First-principles data

crystal & space group & functional & result \\
\hline
D022-TiGa$_3$ & - & GGA-PBE & volume of the unit cell 128.0 Å³; number of formula units Z 2 \\
MnZn2Ga2P4 & I-42m & r²SCAN+rVV10 & volume of the conventional unit cell (Z = 2) 338.8 Å³; volume per atom 18.82 Å³ \\
tetragonal strontium indium niobium oxide Sr$_2$InNbO$_6$ & P4/mmm & SevenNet-0 (machine-learned potential) & cell volume 142.6 Å³; number of formula units Z 1 \\
Ba3InS4Cl & I4/mcm & optB88-vdW & cell volume V (36 atoms) 1013 Å³; volume per atom 28.14 Å³ \\